Calculated properties

- Na4ScO2F3 in P63mc, No. 186: DFT (r2SCAN) net magnetic moment 0.00 μB per formula unit
- Y2Co5B2 (yttrium cobalt boride) in Cmcm, No. 63: DFT (r2SCAN) total spin moment 1.8 μB per formula unit
- NaLaMgSb2 (sodium lanthanum magnesium antimonide) in P21/m, No. 11: DFT (r2SCAN) magnetic moment 0.00 μB/formula unit
- MgHg3O4 in C2/m: r2SCAN+rVV10 total spin moment 0.00 μB/formula unit
- PbCuO2 (lead copper oxide) in Imma, No. 74: DFT (r2SCAN) net magnetic moment 0.00 μB/formula unit
- Pb3In2Se3Cl2 in R3m, No. 160: r2SCAN+rVV10 total magnetic moment 0.00 μB per formula unit
- cubic BaPuO3: PBEsol+SOC (remark: other calculations of this phase find no net moment) net moment per formula unit 3.63 μB
- CrMnB3 (chromium manganese boride) in Cmcm, No. 63: DFT (r2SCAN) (remark: the magnetic order is undecided) net magnetic moment 0.00 μB per formula unit
- NaFeSe2 (sodium iron selenide) in I-42d, No. 122: r2SCAN+rVV10 M_tot per f.u. 0.00 Bohr magnetons
- Bi2CuTiO6 (bismuth copper titanium oxide) in P21/c, No. 14: r2SCAN+U magnetic moment 0.00 μB/formula unit
- Bi5Ir2O12 (bismuth iridium oxide) in C2/m, No. 12: DFT (r2SCAN) magnetic moment per formula unit 0.00 μB
- SmAg2In in Fm-3m: DFT (r2SCAN) (remark: 4f moments left out) total magnetic moment 0.00 μB per formula unit
- YSc2 in R-3m: DFT (r2SCAN) total spin moment 0.00 μB/formula unit
- GdCo3B2 (gadolinium cobalt boride) in P6/mmm, No. 191: DFT-PBE (remark: other calculations of this phase find no net moment) net magnetic moment 6.93 μB per formula unit
- AlGeSe3 in P-31m, No. 162: r2SCAN+D4 magnetic moment per formula unit 0.00 μB
- rhombohedral EuOF: DFT (r2SCAN) (remark: other calculations of this phase find no net moment) magnetic moment 6.0 μB/formula unit
- Y2Fe15Ga2 in R-3m: DFT (r2SCAN) net moment per formula unit 37.37 μB
- Y4BiPdSe3 (yttrium bismuth palladium selenide) in R3m, No. 160: r2SCAN+rVV10 magnetic moment 0.00 μB per formula unit
- NaSrP (sodium strontium phosphide) in P-62m, No. 189: DFT-PBE net moment per formula unit 0.00 μB
- alpha-VIr in Cmmm, No. 65: r2SCANh (remark: in its own antiferromagnetic order) net moment per formula unit 0.00 μB
- Co3FeSe8 in R-3: r2SCAN+rVV10 net moment 3.0 μB/formula unit
- Ag6(SO4)(SeO4)F2 in F-43m, No. 216: r2SCAN+rVV10 total magnetic moment 0.00 μB/formula unit
- CeTiO4 (cerium titanium oxide) in I41/amd, No. 141: DFT-PBE net magnetic moment 0.00 μB/formula unit
- Pb2NiWO6 (lead nickel tungsten oxide) in Fm-3m, No. 225: mBJ (remark: other calculations of this phase find no net moment) magnetic moment per formula unit 2.0 μB